{"formula": "orthorhombic CsSbI4", "sg": "Cmmm, orthorhombic", "xc": "r²SCAN", "conventional cell volume (12 atoms) [Å³]": 657.6}
{"formula": "Mn2V4O13", "sg": "C2/m", "xc": "r²SCAN+U", "conventional cell volume [Å³]": 468.5, "number of formula units Z": 2}
{"formula": "trigonal strontium digermanide", "xc": "AM05", "conventional cell volume (3 atoms) [Å³]": 74.46}
{"formula": "rhombohedral BaLa2Ru", "sg": "R3m, rhombohedral", "xc": "HSE06", "conventional cell volume (hexagonal axes) [Å³]": 474.1, "number of atoms in the cell": 12}
{"formula": "orthorhombic TiNiSi", "xc": "r²SCAN", "conventional cell volume [Å³]": 155.4, "number of atoms in the cell": 12}
{"formula": "trigonal ordered GaSe0.5S0.5", "sg": "P3m1, trigonal", "xc": "r²SCAN+D3(BJ)", "conventional cell volume (16 atoms) [Å³]": 367.5}
{"formula": "tetragonal Mg2CdZnO4", "sg": "I-42m, tetragonal", "xc": "r²SCAN+rVV10", "conventional cell volume [Å³]": 203.0, "number of atoms in the cell": 16}
{"formula": "Li2PdCu", "sg": "P-6m2", "xc": "r²SCAN", "conventional cell volume [Å³]": 53.40, "number of formula units Z": 1}
{"formula": "orthorhombic Ga2AlBi3", "sg": "Pmm2, orthorhombic", "xc": "PET-OMAD-S (machine-learned potential)", "conventional cell volume (12 atoms) [Å³]": 381.8}
{"formula": "WV4", "sg": "I4/m", "xc": "r²SCAN", "conventional cell volume (10 atoms) [Å³]": 138.3}
{"formula": "rhombohedral Sc4RhPd2Au", "sg": "R-3m, rhombohedral", "xc": "PBEsol", "conventional cell volume (hexagonal axes) [Å³]": 420.5, "number of formula units Z": 3, "volume per atom [Å³]": 17.52}
{"formula": "Ba4ZrTaRu2O12", "sg": "R-3m", "xc": "r²SCAN", "conventional cell volume (hexagonal axes) [Å³]": 858.7, "number of formula units Z": 3}
{"formula": "orthorhombic Sn2CSi5", "sg": "Cmm2, orthorhombic", "xc": "PET-OMat-S (machine-learned potential)", "conventional cell volume [Å³]": 331.8, "number of formula units Z": 2, "volume per atom [Å³]": 20.74}
{"formula": "β-NaFeO2-type zinc germanium dinitride", "xc": "CHGNet 0.3.0 (machine-learned potential)", "conventional cell volume [Å³]": 186.9, "number of atoms in the cell": 16, "volume per atom [Å³]": 11.68}
{"formula": "MgTa3B8", "sg": "P6/mmm", "xc": "r²SCAN", "conventional cell volume (12 atoms) [Å³]": 111.1}
{"formula": "Hf4ZnN2", "sg": "Cmcm", "xc": "r²SCAN+rVV10", "conventional cell volume [Å³]": 412.7, "number of formula units Z": 4, "volume per atom [Å³]": 14.74}
{"formula": "orthorhombic Hf2Mn", "sg": "Cmcm, orthorhombic", "xc": "r²SCAN", "conventional cell volume [Å³]": 236.6, "number of formula units Z": 4}
{"formula": "ZrRhGa", "sg": "P-6m2", "xc": "vdW-DF-C09", "conventional cell volume [Å³]": 49.76, "number of formula units Z": 1}
{"formula": "CuAlO2", "sg": "P3m1", "xc": "r²SCAN", "conventional cell volume [Å³]": 43.94, "number of atoms in the cell": 4}
{"formula": "monoclinic Mg4ZnCdO6", "sg": "Pm, monoclinic", "xc": "vdW-DF", "conventional cell volume (Z = 1) [Å³]": 129.9}
{"formula": "orthorhombic NaPb2LaSe4", "sg": "Imma, orthorhombic", "xc": "r²SCAN", "conventional cell volume [Å³]": 932.8, "number of formula units Z": 4}
{"formula": "tetragonal BaYAu2", "sg": "P4/mmm, tetragonal", "xc": "r²SCAN", "conventional cell volume [Å³]": 108.0, "number of formula units Z": 1}
{"formula": "zinc-blende iron monoarsenide", "xc": "r²SCAN", "conventional cell volume [Å³]": 169.0, "number of formula units Z": 4}
{"formula": "monoclinic SiTeI", "sg": "C2/m, monoclinic", "xc": "r²SCAN+rVV10", "conventional cell volume (12 atoms) [Å³]": 423.8}
{"formula": "rhombohedral Zr2CBi", "sg": "R3m, rhombohedral", "xc": "r²SCAN", "conventional cell volume (hexagonal axes, Z = 3) [Å³]": 225.4}
{"formula": "Ni3TlN", "sg": "Pm-3m", "xc": "PBEsol", "conventional cell volume [Å³]": 57.10, "number of formula units Z": 1}
{"formula": "tetragonal Ti4WNi3", "sg": "P4/mmm, tetragonal", "xc": "LDA", "conventional cell volume (Z = 1) [Å³]": 106.6, "volume per atom [Å³]": 13.32}
{"formula": "tetragonal LiCuMnS2", "sg": "P4_222, tetragonal", "xc": "r²SCAN", "conventional cell volume (Z = 2) [Å³]": 173.8, "volume per atom [Å³]": 17.38}
{"formula": "Na2CrO2", "sg": "P21/m", "xc": "r²SCAN", "conventional cell volume (Z = 4) [Å³]": 272.2}
{"formula": "monoclinic tetrapotassium orthosilicate", "sg": "P2_1/c, monoclinic", "xc": "r²SCAN", "conventional cell volume [Å³]": 628.9, "number of formula units Z": 4}
{"formula": "half-Heusler niobium iron antimonide", "xc": "r²SCANh", "conventional cell volume (12 atoms) [Å³]": 205.2}
{"formula": "orthorhombic Y2Pt2In", "sg": "Immm, orthorhombic", "xc": "r²SCAN+rVV10", "conventional cell volume [Å³]": 217.0, "number of atoms in the cell": 10}